Computed values

| Formula | Symmetry | System | Method | Remark | Highest Γ-point phonon frequency [cm^-1] |
|---|---|---|---|---|---|
| Ruddlesden-Popper Ca2MnO4 | I41/acd, #142 | - | r2SCAN+U | without LO-TO splitting | 838 |
| InAl3PAs3 | Pmm2 | at 4 GPa | DFT-PBEsol | without LO-TO splitting | 430 |
| Mg2AgZn2Hg | C2/m, #12 | (001) plane strained biaxially by +2.25%, remaining dimensions unchanged | PET-OMat-S (machine-learned potential) | without LO-TO splitting | 219 |
| caoxite (CaC2O4·3H2O) | - | - | r2SCAN+rVV10 | without LO-TO splitting | 3610 |
| Cd2Zn2Se3Te | Pm | - | Stillinger-Weber (force field) | without LO-TO splitting | 307 |
| Ba3Fe2O6 | I4/mmm | - | r2SCAN+U | without LO-TO splitting | 600 |
| Pt3Cd | Pm-3m | +1.6% biaxial strain in the (001) plane, other dimensions held | DFT-HSE06 | without LO-TO splitting | 178 |
| Na3VOS3 | Pnma, #62 | - | DFT-r2SCAN | without LO-TO splitting | 893 |
| Zn2STe | P3m1 | +2.4% biaxial strain in the (11-20) plane, other dimensions held | PET-OMat-S (machine-learned potential) | without LO-TO splitting | 288 |
| Sr4ZnO5 | I4/m | - | MACE-MPA-0 (machine-learned potential) | without LO-TO splitting | 385 |